HISS+SOC gives the (100) surface of Rb2MgCl2I2 (I4/mmm) (10.2 Å film) an E_vac − E_VBM of 6.2 eV.
r2SCAN+rVV10 gives Si at the P position in LiMnO5P (P-1) (1 in every 4 substituted) (remark: doubtful) a theoretical widest DOS gap near the Fermi level EF of 1.296 eV.
r2SCAN+rVV10 gives Pt2S3 (R-3m) (evaluated at temperature T = 300 K) (remark: metallic, and in good metals electrons carry most of the heat; the lattice part leaves out scattering by electrons, so may be too high) a κL of 47 W/mK, a phonon thermal conductivity of the isotopically pure crystal of 49 W/mK, a phonon thermal conductivity κph in grains of size 100 nm of 19 W/mK, a lattice contribution to the thermal diffusivity of 23 mm²/s, a volumetric specific heat at constant volume of 2.04 MJ/(m³ K) and a mode-heat-capacity-weighted average anharmonic linewidth as a percentage of frequency of 0.35.
LDA predicts that MnSe2 (P-3m1) (parallel spin configuration) has a magnetic moment of 0.9 μB per atom. Experiment gives MnSe2 (P-3m1) a saturation moment per atom of 1.3 μB (monolayer, film, approximate, MBE-grown on GaSe-seeded GaAs).
HSE06 predicts that CsCl-type BiU has a ΔHf of -0.5 eV/atom. Experimentally, BiU (Fm-3m) has a formation enthalpy of -73.6 kJ/mol, or -0.381 eV/atom (298 K).
r2SCAN predicts that Lu3O6Sc (R-3) has a main Raman peak position of 357 cm-1, a percentage share of the strongest Raman line in the spectrum's area of 18, an absolute Raman efficiency of the dominant peak of 45 ×10⁻⁹ per cm per sr, a Raman scattering efficiency dS/dΩ summed over all modes of 250 ×10⁻⁹ per cm per sr and a directionally averaged high-frequency permittivity of 3.94.
r2SCAN predicts that Rh7Sr3Zn2 (R-3m) has a spectral width of the hyperbolic regime of 0.00 eV and an average interband ε₂ between 800 and 2500 nm of 55.
HSE06 gives AlCuFeO4 (P4_122) a maximum magnitude of the atomic-sphere moment μ(Fe) of 4.03 μ_B, a maximum magnitude of the atomic-sphere moment μ(Cu) of 0.76 μ_B and a maximum magnitude of the atomic-sphere moment μ(O) of 0.17 μ_B.